DFT results

Hf2Rh2SbAs (Pm) by DFT-r2SCAN => enthalpy of formation -1.05 eV atom⁻¹
cubic Ga8GeAs6Te (F-43m, no. 216) by DFT-r2SCAN => calculated density 5.30 g/cm³, decomposition energy (negative if stable) 24 meV per atom, E_coh per atom 3.26 eV atom⁻¹
Tb6IrI10 (P-1) by r²SCAN+rVV10 shifted to the HSE06 gap (remark: 4f levels left out) => α at 589 nm (direct transitions only) 11 per μm
monoclinic KCuBr2F (P21/m, no. 11) by r²SCAN+rVV10 => me* (DOS) 4.3 mₑ, NC (300 K) 2.2e+20 cm^-3, energy distance to the next-lowest conduction band with the same spin orientation 0.03 eV, hole effective mass 3.0 mₑ, m*_DOS,h 4.8 mₑ, effective density of states in the valence band at 300 K 2.6e+20 cm^-3
MgAlO(PO4) (P21/c) by DFT-r2SCAN => elastic stiffness constant C44 59.1 GPa, elastic stiffness constant C55 35.9 GPa, elastic stiffness constant C66 56.9 GPa, elastic stiffness constant C15 -12.6 GPa, elastic stiffness constant C25 3.3 GPa, elastic stiffness constant C35 -5.3 GPa
rhombohedral FeTi3(PO4)6 (R3, no. 146) by r²SCAN+U => minimum phosphorus–oxygen bond distance d_min 1.52 Å, minimum titanium–oxygen bond distance d_min 1.92 Å, minimum iron–oxygen bond distance d_min 1.98 Å
orthorhombic Ag2CrO4 by DFT-r2SCAN => hole mass along the b-axis 4.5 mₑ, hole mass along the a-axis 4.5 mₑ, hole effective mass along the c axis 15 mₑ
monoclinic SrAlTaO5 (C2/c, no. 15) by DFT-r2SCAN => Sr rms displacement from equilibrium along a, ⟨u_a²⟩^(1/2), at 298 K 0.105 Å, √⟨u_b²⟩ of Sr at 298 K 0.066 Å, rms displacement of Sr along c at 298 K 0.142 Å, Al rms displacement from equilibrium along a, ⟨u_a²⟩^(1/2), at 298 K 0.064 Å, √⟨u_b²⟩ of Al at 298 K 0.061 Å, rms displacement of Al along c at 298 K 0.072 Å